Calculated properties

Formula  Space group  Case  Method  Result  observed
NaMg4AlP4  C2/m  no spin  DFT (r2SCAN)  mass density 2.23 g/cm^3; atomization energy per atom 3.27 eV per atom  -
Na₂CuF₄  I4/mmm  -  DFT (r2SCAN)  mass density 3.56 g/cm^3; formation energy with respect to competing phases 261 meV atom⁻¹; atomization energy per atom 3.62 eV per atom  -
LiTiRuGe  F-43m  -  DFT (PBEsol)  mass density 7.06 g/cm^3; DOS at E_F 1.28 per eV per atom  -
AlP  Pbca  -  DFT (r2SCAN)  mass density 2.24 g/cm^3; formation energy with respect to competing phases 77 meV atom⁻¹; atomization energy per atom 4.16 eV per atom  AlP (F-43m): density 2.424 g/cm³, cohesive energy 4.26 eV per atom (bulk 3D crystal)
ZrV₂B₆  P6/mmm  -  DFT (PBE)  mass density 5.52 g/cm^3; formation energy with respect to competing phases 31 meV atom⁻¹; atomization energy per atom 6.86 eV per atom; DOS at E_F 0.33 per eV per atom  -
TaNi₃  P4/mmm  nonmagnetic calculation  DFT (r2SCAN)  mass density 12.32 g/cm^3; atomization energy per atom 5.80 eV per atom; DOS at E_F 0.21 per eV per atom  -
elpasolite Cs₂NaLuCl₆  Fm-3m  -  r²SCAN+rVV10  mass density 3.83 g/cm^3; formation energy with respect to competing phases -32 meV atom⁻¹; atomization energy per atom 4.04 eV per atom  -
GdRh₃B₂  P6/mmm  -  DFT (r2SCAN)  mass density 10.26 g/cm^3; formation energy with respect to competing phases 2 meV atom⁻¹; atomization energy per atom 6.20 eV per atom; DOS at E_F 0.50 per eV per atom  -